Computed values

According to r2SCAN with spin–orbit coupling, RaPdTeO6 in P312 has a hole-band spin splitting of 110 meV and a CB spin splitting of 12 meV.

At the r2SCAN with spin–orbit coupling level, SrSiAs2 in I-42d shows a hole-band spin splitting of 5 meV, an α (VB spin splitting) of 0.18 eV Å and a CB spin splitting of 14 meV.

At the r2SCAN with spin–orbit coupling level, K3MgCl5 in I4/mcm shows a hole-band spin splitting of 0.00 meV, an α (VB spin splitting) of 0.00 eV Å, a CB spin splitting of 0.00 meV and a conduction-band spin-splitting coefficient α of 0.00 eV Å.

At the r2SCAN with spin–orbit coupling level, hexagonal NaCs$_2$C$_6$N$_9$ in P6$_3$/m shows a hole-band spin splitting of 0.00 meV, an α (VB spin splitting) of 0.00 eV Å, a CB spin splitting of 0.00 meV and a conduction-band spin-splitting coefficient α of 0.00 eV Å.

At the r2SCAN with spin–orbit coupling level, triclinic C$_{28}$H$_{28}$Cu$_2$I$_2$N$_6$S$_2$ in P$\bar{1}$ shows a hole-band spin splitting of 0.00 meV, an α (VB spin splitting) of 0.00 eV Å, a CB spin splitting of 0.00 meV and a conduction-band spin-splitting coefficient α of 0.00 eV Å.

At the r2SCAN with spin–orbit coupling level, MgTeCl6 in C2/m shows a hole-band spin splitting of 0.00 meV, an α (VB spin splitting) of 0.00 eV Å, a CB spin splitting of 0.00 meV and a conduction-band spin-splitting coefficient α of 0.00 eV Å.

According to r2SCAN with spin–orbit coupling, orthorhombic Cs$_5$GeP$_3$ in Pnma has a hole-band spin splitting of 0.00 meV, an α (VB spin splitting) of 0.00 eV Å, a CB spin splitting of 0.00 meV and a conduction-band spin-splitting coefficient α of 0.00 eV Å.

At the r2SCAN with spin–orbit coupling level, tetragonal Al$_2$SeS$_2$ in I4$_1$md shows a hole-band spin splitting of 40 meV, a CB spin splitting of 0.00 meV and a conduction-band spin-splitting coefficient α of 0.09 eV Å.

At the r2SCAN with spin–orbit coupling level, orthorhombic SrRbCs$_2$Br$_5$ in Immm shows a hole-band spin splitting of 0.00 meV, an α (VB spin splitting) of 0.00 eV Å, a CB spin splitting of 0.00 meV and a conduction-band spin-splitting coefficient α of 0.00 eV Å.

According to r2SCAN with spin–orbit coupling, orthorhombic Bi$_3$NaO$_4$Cl$_2$ in Amm2 has a hole-band spin splitting of 13 meV, a CB spin splitting of 240 meV and a conduction-band spin-splitting coefficient α of 1.5 eV Å.

According to r2SCAN with spin–orbit coupling, monoclinic PbMgS$_2$O$_8$ in C2/m has a hole-band spin splitting of 0.00 meV, an α (VB spin splitting) of 0.00 eV Å, a CB spin splitting of 0.00 meV and a conduction-band spin-splitting coefficient α of 0.00 eV Å.

At the r2SCAN with spin–orbit coupling level, tetragonal VCu$_2$LiSe$_4$ in P$\bar{4}$2m shows a hole-band spin splitting of 0.00 meV and a CB spin splitting of 0.00 meV.

At the r2SCAN with spin–orbit coupling level, orthorhombic AlCd$_2$NaF$_8$ in Cmmm shows a hole-band spin splitting of 0.00 meV, an α (VB spin splitting) of 0.00 eV Å, a CB spin splitting of 0.00 meV and a conduction-band spin-splitting coefficient α of 0.00 eV Å.

According to r2SCAN with spin–orbit coupling, monoclinic ZnKPS$_4$ in P2$_1$/m has a hole-band spin splitting of 0.00 meV, an α (VB spin splitting) of 0.00 eV Å, a CB spin splitting of 0.00 meV and a conduction-band spin-splitting coefficient α of 0.00 eV Å.

At the r2SCAN with spin–orbit coupling level, rhombohedral KHf$_2$As$_3$O$_{12}$ in R$\bar{3}$c shows a hole-band spin splitting of 0.00 meV, an α (VB spin splitting) of 0.00 eV Å, a CB spin splitting of 0.00 meV and a conduction-band spin-splitting coefficient α of 0.00 eV Å.

At the r2SCAN with spin–orbit coupling level, orthorhombic La$_2$GeO$_2$S$_3$ in Pnma shows a hole-band spin splitting of 0.00 meV, an α (VB spin splitting) of 0.00 eV Å, a CB spin splitting of 0.00 meV and a conduction-band spin-splitting coefficient α of 0.00 eV Å.

According to r2SCAN with spin–orbit coupling, monoclinic PbCaI$_4$ in C2/m has a hole-band spin splitting of 0.00 meV, an α (VB spin splitting) of 0.00 eV Å, a CB spin splitting of 0.00 meV and a conduction-band spin-splitting coefficient α of 0.00 eV Å.

At the r2SCAN with spin–orbit coupling level, orthorhombic Cs$_3$IF$_2$ in Immm shows a hole-band spin splitting of 0.00 meV, an α (VB spin splitting) of 0.00 eV Å, a CB spin splitting of 0.00 meV and a conduction-band spin-splitting coefficient α of 0.00 eV Å.

At the r2SCAN with spin–orbit coupling level, monoclinic ZrCs$_3$F$_7$ in Cm shows a hole-band spin splitting of 1 meV and a CB spin splitting of 0.00 meV.

At the r2SCAN with spin–orbit coupling level, α-ZnP2 in P43212 shows a hole-band spin splitting of 10 meV and a CB spin splitting of 0.00 meV.

At the r2SCAN with spin–orbit coupling level, trigonal NiLa$_2$SiI$_2$ in P3m1 shows a hole-band spin splitting of 0.00 meV, an α (VB spin splitting) of 0.08 eV Å, a CB spin splitting of 17 meV and a conduction-band spin-splitting coefficient α of 0.15 eV Å.

According to r2SCAN with spin–orbit coupling, InGaMo2O8 in P-3m1 has a hole-band spin splitting of 0.00 meV, an α (VB spin splitting) of 0.00 eV Å, a CB spin splitting of 0.00 meV and a conduction-band spin-splitting coefficient α of 0.00 eV Å.

At the r2SCAN with spin–orbit coupling level, Cs2NaInH6 in Fm-3m shows a hole-band spin splitting of 0.00 meV, an α (VB spin splitting) of 0.00 eV Å, a CB spin splitting of 0.00 meV and a conduction-band spin-splitting coefficient α of 0.00 eV Å.

At the r2SCAN with spin–orbit coupling level, monoclinic Ti$_4$Ca$_3$SrO$_{12}$ in Pm shows a hole-band spin splitting of 0.00 meV, a CB spin splitting of 0.00 meV and a conduction-band spin-splitting coefficient α of 0.09 eV Å.